Simulation summary

Gd$_2$Mo$_3$O$_{12}$ [No. 32]; r²SCAN (remark: the magnetic order is undecided); total magnetic moment per formula unit 0.00 μB
La2InTe [R-3m]; r²SCAN; total magnetic moment per formula unit 0.00 μB
Na$_2$PdSe$_2$ [No. 36]; r2SCAN+rVV10; total magnetic moment per formula unit 0.00 μB
CsRb$_3$O$_2$ [No. 166]; HSE06; total magnetic moment per formula unit 0.00 μB
TlCdHfF$_7$ [No. 63]; r²SCAN; total magnetic moment per formula unit 0.00 μB
KNa3Li12Si4O16 [I4/m]; r²SCAN; total magnetic moment per formula unit 0.00 μB
Mg2SnSiN4 [I-42m]; r2SCAN+rVV10; total magnetic moment per formula unit 0.00 μB
Cs$_2$BeMoO$_4$ [No. 216]; r²SCAN; total magnetic moment per formula unit 0.00 μB
BeB$_2$O$_4$ [No. 33]; r²SCAN; total magnetic moment per formula unit 0.00 μB
TiMnAuP [No. 38]; r2SCAN+rVV10; total magnetic moment per formula unit 0.00 μB
MgVSiO$_4$ [No. 74]; r2SCAN+U; total magnetic moment per formula unit 0.00 μB
Sr3GeSi2O9 [C2/c]; r2SCAN+rVV10; total magnetic moment per formula unit 0.00 μB